{"formula": "ordered Na₂ZnGe₀.₅Si₀.₅", "sg": "Amm2", "xc": "DFT-r2SCAN", "avg. Bader vol. (Na) [Å3]": 10.8, "avg. Bader vol. (Zn) [Å3]": 26.5, "avg. Bader vol. (Ge) [Å3]": 43.3, "avg. Bader vol. (Si) [Å3]": 42.5}